Simulation summary

At the r²SCAN+rVV10 level, amorphous 83SnO2–8.8Ga2O3–8.2In2O3 (mol%) (remark: a learned potential made the glass; this method failed its lab check; its conductivities tend to be low) shows an Allen–Feldman thermal conductivity κAF at T = 600 K of 0.927 W m⁻¹ K⁻¹.

According to r²SCAN+rVV10, amorphous 45ZrO2–36HfO2–19MgO (mol%) (remark: a learned potential made the glass; this method failed its lab check; its conductivities tend to be low) has an Allen–Feldman thermal conductivity κAF at T = 100 K of 0.433 W m⁻¹ K⁻¹, an Allen–Feldman thermal conductivity κAF at T = 150 K of 0.619 W m⁻¹ K⁻¹, an Allen–Feldman thermal conductivity κAF at T = 200 K of 0.756 W m⁻¹ K⁻¹, an Allen–Feldman thermal conductivity κAF at T = 250 K of 0.853 W m⁻¹ K⁻¹, an Allen–Feldman thermal conductivity κAF at T = 400 K of 1.01 W m⁻¹ K⁻¹ and an Allen–Feldman thermal conductivity κAF at T = 500 K of 1.05 W m⁻¹ K⁻¹.

According to r²SCAN+rVV10, amorphous 70.9Y2O3–29.1SiO2 (mol%) (remark: a learned potential made the glass; this method failed its lab check; its conductivities tend to be low) has an Allen–Feldman thermal conductivity κAF at T = 600 K of 0.962 W m⁻¹ K⁻¹.

At the r²SCAN+rVV10 level, amorphous 83.7TiO2–16.3Ta2O5 (mol%) (remark: a learned potential made the glass; this method failed its lab check; its conductivities tend to be low) shows an Allen–Feldman thermal conductivity κAF at T = 100 K of 0.429 W m⁻¹ K⁻¹, an Allen–Feldman thermal conductivity κAF at T = 150 K of 0.628 W m⁻¹ K⁻¹, an Allen–Feldman thermal conductivity κAF at T = 200 K of 0.776 W m⁻¹ K⁻¹, an Allen–Feldman thermal conductivity κAF at T = 250 K of 0.884 W m⁻¹ K⁻¹, an Allen–Feldman thermal conductivity κAF at T = 400 K of 1.06 W m⁻¹ K⁻¹ and an Allen–Feldman thermal conductivity κAF at T = 500 K of 1.12 W m⁻¹ K⁻¹.

According to r²SCAN+rVV10, amorphous 62Al2O3–38Lu2O3 (mol%) (remark: a learned potential made the glass; this method failed its lab check; its conductivities tend to be low) has an Allen–Feldman thermal conductivity κAF at T = 100 K of 0.351 W m⁻¹ K⁻¹, an Allen–Feldman thermal conductivity κAF at T = 150 K of 0.517 W m⁻¹ K⁻¹, an Allen–Feldman thermal conductivity κAF at T = 200 K of 0.648 W m⁻¹ K⁻¹, an Allen–Feldman thermal conductivity κAF at T = 250 K of 0.745 W m⁻¹ K⁻¹, an Allen–Feldman thermal conductivity κAF at T = 400 K of 0.911 W m⁻¹ K⁻¹ and an Allen–Feldman thermal conductivity κAF at T = 500 K of 0.964 W m⁻¹ K⁻¹.

At the r²SCAN+rVV10 level, amorphous Zr0.95La0.05O1.436N0.359 (remark: a learned potential made the glass; this method failed its lab check; its conductivities tend to be low) shows an Allen–Feldman thermal conductivity κAF at T = 100 K of 0.484 W m⁻¹ K⁻¹, an Allen–Feldman thermal conductivity κAF at T = 150 K of 0.685 W m⁻¹ K⁻¹, an Allen–Feldman thermal conductivity κAF at T = 200 K of 0.827 W m⁻¹ K⁻¹, an Allen–Feldman thermal conductivity κAF at T = 250 K of 0.925 W m⁻¹ K⁻¹, an Allen–Feldman thermal conductivity κAF at T = 400 K of 1.08 W m⁻¹ K⁻¹ and an Allen–Feldman thermal conductivity κAF at T = 500 K of 1.12 W m⁻¹ K⁻¹.

At the r²SCAN+rVV10 level, amorphous Zr0.56Hf0.37La0.07O1.087N0.585 (remark: a learned potential made the glass; this method failed its lab check; its conductivities tend to be low) shows an Allen–Feldman thermal conductivity κAF at T = 100 K of 0.422 W m⁻¹ K⁻¹, an Allen–Feldman thermal conductivity κAF at T = 150 K of 0.582 W m⁻¹ K⁻¹, an Allen–Feldman thermal conductivity κAF at T = 200 K of 0.700 W m⁻¹ K⁻¹, an Allen–Feldman thermal conductivity κAF at T = 250 K of 0.785 W m⁻¹ K⁻¹, an Allen–Feldman thermal conductivity κAF at T = 400 K of 0.920 W m⁻¹ K⁻¹ and an Allen–Feldman thermal conductivity κAF at T = 500 K of 0.961 W m⁻¹ K⁻¹.

At the r²SCAN+rVV10 level, amorphous 58ZrO2–37PbO–5BaO (mol%) (remark: a learned potential made the glass; this method failed its lab check; its conductivities tend to be low) shows an Allen–Feldman thermal conductivity κAF at T = 600 K of 0.681 W m⁻¹ K⁻¹.

At the r²SCAN+rVV10 level, amorphous 38.9In2O3–33.3SnO2–27.8ZnO (mol%) (remark: a learned potential made the glass; this method failed its lab check; its conductivities tend to be low) shows an Allen–Feldman thermal conductivity κAF at T = 600 K of 0.914 W m⁻¹ K⁻¹.

According to r²SCAN+rVV10, amorphous Si23Ge14Se63 (remark: a learned potential made the glass; this method failed its lab check; its conductivities tend to be low) has an Allen–Feldman thermal conductivity κAF at T = 600 K of 0.161 W m⁻¹ K⁻¹.

According to r²SCAN+rVV10, amorphous 48.4ZrO2–31.6ZnO–14.7HfO2–5.3Ta2O5 (mol%) (remark: a learned potential made the glass; this method failed its lab check; its conductivities tend to be low) has an Allen–Feldman thermal conductivity κAF at T = 600 K of 1.06 W m⁻¹ K⁻¹.

At the r²SCAN+rVV10 level, amorphous Zn67Ga33 oxide (remark: a learned potential made the glass; this method failed its lab check; its conductivities tend to be low) shows an Allen–Feldman thermal conductivity κAF at T = 600 K of 0.885 W m⁻¹ K⁻¹.

According to r²SCAN+rVV10, amorphous Sb28Ge23P14Te35 (remark: a learned potential made the glass; this method failed its lab check; its conductivities tend to be low) has an Allen–Feldman thermal conductivity κAF at T = 600 K of 0.166 W m⁻¹ K⁻¹.

At the r²SCAN+rVV10 level, amorphous Ge13Se53S26Te8 (remark: a learned potential made the glass; this method failed its lab check; its conductivities tend to be low) shows an Allen–Feldman thermal conductivity κAF at T = 100 K of 0.109 W m⁻¹ K⁻¹, an Allen–Feldman thermal conductivity κAF at T = 150 K of 0.114 W m⁻¹ K⁻¹, an Allen–Feldman thermal conductivity κAF at T = 200 K of 0.116 W m⁻¹ K⁻¹, an Allen–Feldman thermal conductivity κAF at T = 250 K of 0.117 W m⁻¹ K⁻¹, an Allen–Feldman thermal conductivity κAF at T = 400 K of 0.118 W m⁻¹ K⁻¹ and an Allen–Feldman thermal conductivity κAF at T = 500 K of 0.119 W m⁻¹ K⁻¹.

According to r²SCAN+rVV10, amorphous As28Te65Se7 (remark: a learned potential made the glass; this method failed its lab check; its conductivities tend to be low) has an Allen–Feldman thermal conductivity κAF at T = 100 K of 0.123 W m⁻¹ K⁻¹, an Allen–Feldman thermal conductivity κAF at T = 150 K of 0.127 W m⁻¹ K⁻¹, an Allen–Feldman thermal conductivity κAF at T = 200 K of 0.129 W m⁻¹ K⁻¹, an Allen–Feldman thermal conductivity κAF at T = 250 K of 0.130 W m⁻¹ K⁻¹, an Allen–Feldman thermal conductivity κAF at T = 400 K of 0.130 W m⁻¹ K⁻¹ and an Allen–Feldman thermal conductivity κAF at T = 500 K of 0.131 W m⁻¹ K⁻¹.

According to r²SCAN+rVV10, amorphous 71SiO2–19.4P2O5–9.7K2O (mol%) (remark: a learned potential made the glass; the cells have voids; this method failed its lab check; its conductivities tend to be low) has an Allen–Feldman thermal conductivity κAF at T = 600 K of 0.767 W m⁻¹ K⁻¹.

According to r²SCAN+rVV10, amorphous 43.9Ta2O5–56.1ZrO2 (mol%) (remark: a learned potential made the glass; this method failed its lab check; its conductivities tend to be low) has an Allen–Feldman thermal conductivity κAF at T = 600 K of 0.913 W m⁻¹ K⁻¹.

According to r²SCAN+rVV10, amorphous 95.3ZrO2–4.7La2O3 (mol%) (remark: a learned potential made the glass; this method failed its lab check; its conductivities tend to be low) has an Allen–Feldman thermal conductivity κAF at T = 600 K of 1.17 W m⁻¹ K⁻¹.

At the r²SCAN+rVV10 level, amorphous Ge50Si11S39 (remark: a learned potential made the glass; this method failed its lab check; its conductivities tend to be low) shows an Allen–Feldman thermal conductivity κAF at T = 100 K of 0.212 W m⁻¹ K⁻¹, an Allen–Feldman thermal conductivity κAF at T = 150 K of 0.237 W m⁻¹ K⁻¹, an Allen–Feldman thermal conductivity κAF at T = 200 K of 0.249 W m⁻¹ K⁻¹, an Allen–Feldman thermal conductivity κAF at T = 250 K of 0.255 W m⁻¹ K⁻¹, an Allen–Feldman thermal conductivity κAF at T = 400 K of 0.263 W m⁻¹ K⁻¹ and an Allen–Feldman thermal conductivity κAF at T = 500 K of 0.264 W m⁻¹ K⁻¹.

According to r²SCAN+rVV10, amorphous P15Te50S35 (remark: a learned potential made the glass; this method failed its lab check; its conductivities tend to be low) has an Allen–Feldman thermal conductivity κAF at T = 600 K of 0.135 W m⁻¹ K⁻¹.

At the r²SCAN+rVV10 level, amorphous As40In9Se51 (remark: a learned potential made the glass; this method failed its lab check; its conductivities tend to be low) shows an Allen–Feldman thermal conductivity κAF at T = 600 K of 0.168 W m⁻¹ K⁻¹.

At the r²SCAN+rVV10 level, amorphous Si41Mg31Al28 oxide (remark: a learned potential made the glass; this method failed its lab check; its conductivities tend to be low) shows an Allen–Feldman thermal conductivity κAF at T = 100 K of 0.511 W m⁻¹ K⁻¹, an Allen–Feldman thermal conductivity κAF at T = 150 K of 0.754 W m⁻¹ K⁻¹, an Allen–Feldman thermal conductivity κAF at T = 200 K of 0.924 W m⁻¹ K⁻¹, an Allen–Feldman thermal conductivity κAF at T = 250 K of 1.04 W m⁻¹ K⁻¹, an Allen–Feldman thermal conductivity κAF at T = 400 K of 1.24 W m⁻¹ K⁻¹ and an Allen–Feldman thermal conductivity κAF at T = 500 K of 1.30 W m⁻¹ K⁻¹.

At the r²SCAN+rVV10 level, amorphous Ge50Si11Te39 (remark: a learned potential made the glass; this method failed its lab check; its conductivities tend to be low) shows an Allen–Feldman thermal conductivity κAF at T = 100 K of 0.159 W m⁻¹ K⁻¹, an Allen–Feldman thermal conductivity κAF at T = 150 K of 0.169 W m⁻¹ K⁻¹, an Allen–Feldman thermal conductivity κAF at T = 200 K of 0.174 W m⁻¹ K⁻¹, an Allen–Feldman thermal conductivity κAF at T = 250 K of 0.176 W m⁻¹ K⁻¹, an Allen–Feldman thermal conductivity κAF at T = 400 K of 0.178 W m⁻¹ K⁻¹ and an Allen–Feldman thermal conductivity κAF at T = 500 K of 0.179 W m⁻¹ K⁻¹.

According to r²SCAN+rVV10, amorphous Ge31Se53Te16 (remark: a learned potential made the glass; this method failed its lab check; its conductivities tend to be low) has an Allen–Feldman thermal conductivity κAF at T = 600 K of 0.151 W m⁻¹ K⁻¹.

According to r²SCAN+rVV10, amorphous Ge22S65Se13 (remark: a learned potential made the glass; this method failed its lab check; its conductivities tend to be low) has an Allen–Feldman thermal conductivity κAF at T = 600 K of 0.160 W m⁻¹ K⁻¹.

At the r²SCAN+rVV10 level, amorphous Hf85Lu9Sr6 oxide (remark: a learned potential made the glass; this method failed its lab check; its conductivities tend to be low) shows an Allen–Feldman thermal conductivity κAF at T = 600 K of 0.938 W m⁻¹ K⁻¹.

At the r²SCAN+rVV10 level, amorphous Ge17Se83 (remark: a learned potential made the glass; this method failed its lab check; its conductivities tend to be low) shows an Allen–Feldman thermal conductivity κAF at T = 600 K of 0.126 W m⁻¹ K⁻¹.

According to r²SCAN+rVV10, amorphous C67Si22H11 (ρ = 2.117 g/cm³) (remark: a learned potential made the glass; this method failed its lab check; its conductivities tend to be low) has an Allen–Feldman thermal conductivity κAF at T = 600 K of 1.20 W m⁻¹ K⁻¹.

At the r²SCAN+rVV10 level, amorphous Zr0.54Hf0.38Ba0.08O0.768N0.768 (remark: a learned potential made the glass; this method failed its lab check; its conductivities tend to be low) shows an Allen–Feldman thermal conductivity κAF at T = 600 K of 0.935 W m⁻¹ K⁻¹.

At the r²SCAN+rVV10 level, amorphous 53.2ZnO–40.4SnO2–6.4Ga2O3 (mol%) (remark: a learned potential made the glass; this method failed its lab check; its conductivities tend to be low) shows an Allen–Feldman thermal conductivity κAF at T = 100 K of 0.470 W m⁻¹ K⁻¹, an Allen–Feldman thermal conductivity κAF at T = 150 K of 0.619 W m⁻¹ K⁻¹, an Allen–Feldman thermal conductivity κAF at T = 200 K of 0.720 W m⁻¹ K⁻¹, an Allen–Feldman thermal conductivity κAF at T = 250 K of 0.790 W m⁻¹ K⁻¹, an Allen–Feldman thermal conductivity κAF at T = 400 K of 0.898 W m⁻¹ K⁻¹ and an Allen–Feldman thermal conductivity κAF at T = 500 K of 0.930 W m⁻¹ K⁻¹.

According to r²SCAN+rVV10, amorphous 76.9ZnO–20.5SnO2–2.6In2O3 (mol%) (remark: a learned potential made the glass; this method failed its lab check; its conductivities tend to be low) has an Allen–Feldman thermal conductivity κAF at T = 100 K of 0.457 W m⁻¹ K⁻¹, an Allen–Feldman thermal conductivity κAF at T = 150 K of 0.587 W m⁻¹ K⁻¹, an Allen–Feldman thermal conductivity κAF at T = 200 K of 0.675 W m⁻¹ K⁻¹, an Allen–Feldman thermal conductivity κAF at T = 250 K of 0.734 W m⁻¹ K⁻¹, an Allen–Feldman thermal conductivity κAF at T = 400 K of 0.823 W m⁻¹ K⁻¹ and an Allen–Feldman thermal conductivity κAF at T = 500 K of 0.849 W m⁻¹ K⁻¹.

According to r²SCAN+rVV10, amorphous 53.8Ta2O5–26.2HfO2–20TiO2 (mol%) (remark: a learned potential made the glass; this method failed its lab check; its conductivities tend to be low) has an Allen–Feldman thermal conductivity κAF at T = 600 K of 0.831 W m⁻¹ K⁻¹.